First-principles data

Hf₂TeS₆ (#12)
functional: r2SCAN+rVV10
phonon entropy at 50 K: 39.6 J/(mol K)
phonon entropy at 100 K: 99.9 J/(mol K)
phonon entropy at 200 K: 207.9 J/(mol K)
phonon entropy at 298 K: 286.2 J/(mol K)
phonon entropy at 600 K: 435.6 J/(mol K)
phonon entropy at 1000 K: 549.0 J/(mol K)

Ti₆CuAl₅ (#65)
functional: r2SCAN
E above hull: 12 meV/atom
E_coh: 4.56 eV atom⁻¹
DOS at EF: 0.38 per eV per atom
unrenormalised electronic heat capacity coefficient: 10.8 mJ/(mol K²)
crystal density: 4.22 g/cc

Ca₄GaSi₃ (#25)
functional: r2SCAN
E above hull: 0.0 meV/atom
E_coh: 3.76 eV atom⁻¹
DOS at EF: 0.22 per eV per atom
unrenormalised electronic heat capacity coefficient: 4.08 mJ/(mol K²)
crystal density: 2.68 g/cc

BaGe₅ (#74)
functional: r2SCAN
E above hull: 126 meV/atom
E_coh: 3.76 eV atom⁻¹
DOS at EF: 0.23 per eV per atom
unrenormalised electronic heat capacity coefficient: 3.30 mJ/(mol K²)
crystal density: 5.81 g/cc

Sc₂PdSi₃ (#191)
functional: r2SCAN
E above hull: 46 meV/atom
E_coh: 5.15 eV atom⁻¹
DOS at EF: 0.46 per eV per atom
unrenormalised electronic heat capacity coefficient: 6.48 mJ/(mol K²)
crystal density: 4.52 g/cc

okayamalite (Ca₂SiB₂O₇)
functional: r2SCAN
phonon entropy at 50 K: 4 J/(mol K)
phonon entropy at 100 K: 24 J/(mol K)
phonon entropy at 200 K: 86 J/(mol K)
phonon entropy at 298 K: 150 J/(mol K)
phonon entropy at 600 K: 306 J/(mol K)
phonon entropy at 1000 K: 444 J/(mol K)

Mg₆Rh₂Ag (#136)
functional: r2SCAN
E above hull: 44 meV/atom
E_coh: 2.97 eV atom⁻¹
DOS at EF: 0.41 per eV per atom
unrenormalised electronic heat capacity coefficient: 8.73 mJ/(mol K²)
crystal density: 4.89 g/cc

BaCaP₄O₁₂ (#14)
functional: r2SCAN
phonon entropy at 50 K: 31 J/(mol K)
phonon entropy at 100 K: 92 J/(mol K)
phonon entropy at 200 K: 214 J/(mol K)
phonon entropy at 298 K: 317 J/(mol K)
phonon entropy at 600 K: 554 J/(mol K)
phonon entropy at 1000 K: 760 J/(mol K)

V₃SSe₅ (#8)
functional: PBEsol+DMFT
electronic heat capacity coefficient: 40.383 mJ/(mol K²)

Ca₃ZnO (#74)
functional: r2SCAN, harmonic, at constant volume
harmonic heat capacity at 298 K by r2SCAN: 116.0 J/(mol K)

fluorite-type CuAl₂ (#225)
functional: r2SCAN+rVV10, harmonic, at constant volume
harmonic heat capacity at 298 K by r2SCAN: 66.9 J/(mol K)
expt.: CuAl2 (I4/mcm): heat capacity = 73.56 J/(mol K) (290 to 373 K, mean over 17-100 C)

Tb2MgGeO6 (P21/c), element: Ge
functional: a learned potential, harmonic, on a structure that the potential relaxed and DFT didn't
first phononic band gap edge ratio from a machine-learned interatomic potential (upper/lower, 1 when there is no gap): 1.07
zero-point vibrational energy (ZPVE) from a machine-learning interatomic potential: 67.8 meV/atom
S_vib (298 K, MLIP): 184 J/(mol K)
centroid of the Ge partial VDOS from a machine-learned force field (MLFF): 293 cm-1
rms displacement of Ge along one axis at 298 K from a machine-learned potential: 0.053 Å